Simulation summary

Crystal & Space group & System & Method & Remark & Result \\
\hline
CuGaMo2O8 & #15 & - & DFT-r2SCAN & - & hole mass (at 5° from a) 2.2 m_e; hole mass (at 5° from the normal to the ab plane) 5.0 m_e; hole mass (along b) 11 m_e \\
Rb2TlV2F7 & #139 & - & r2SCAN+U & - & electron density of states mass 2.5 m_e; effective density of conduction states at 300 K 9.8e+19 per cm³; distance to the next conduction band of its spin 0.00 eV; distance to the next valence band of its spin 0.00 eV \\
lithium thiocyanate (LiSCN) & #62 & - & DFT-r2SCAN & - & mean Bader basin volume (Li) 3.7 Å³; mean Bader basin volume (C) 10.4 Å³; mean Bader basin volume (N) 19.7 Å³; mean Bader basin volume (S) 26.6 Å³ \\
Li2Ta4O11 & #167 & - & DFT-r2SCAN & - & mean Bader basin volume (Li) 4.0 Å³; mean Bader basin volume (Ta) 8.9 Å³; mean Bader basin volume (O) 14.4 Å³ \\
CaBi2SnO6 & #146 & conduction-band electrons & HSE06+SOC & - & Seebeck coefficient at 900 K (doping 1e+18 per cm³) -729 μV/K; Seebeck coefficient at 900 K (doping 1e+19 per cm³) -531 μV/K; Seebeck coefficient at 900 K (doping 1e+20 per cm³) -333 μV/K; Seebeck coefficient at 900 K (doping 1e+21 per cm³) -143 μV/K \\
Zr3O(10-11)/RbErS2(10-14) & - & - & r2SCAN+rVV10 & this method failed a lab check: work of separation & work of separation 1.07 J/m² \\
ZnAu2O4 & #141 & - & DFT-r2SCAN & - & mean Bader basin volume (Zn) 11.4 Å³; mean Bader basin volume (Au) 17.0 Å³; mean Bader basin volume (O) 13.4 Å³ \\
HgCd3S4 & #215 & In_Cd defect & DFT-HSE06 & - & transition level above valence band (+1/0) 1.65 eV; transition level below conduction band (+1/0) 0.01 eV \\
CuAgCl2 & #115 & - & AM05 & - & lowest optical phonon at the zone centre (negative if imaginary) 28.91 cm⁻¹ \\
titanium monoselenide (TiSe) & #187 & - & DFT-PBEsol & - & elastic Debye temperature 487.0 K \\
CsKCa2Bi2 & #99 & - & r2SCAN+rVV10 & - & energy above hull 14 meV/atom; cohesive energy 2.76 eV/atom; density 4.36 g/cm³; formation energy with spin-orbit coupling -0.867 eV/atom \\
amorphous molybdenum-aluminum-boron (46 at.% Mo, 20 at.% Al and 34 at.% B) & - & - & DFT-r2SCAN & a learned potential made the glass & density 7.13 g/cm³ \\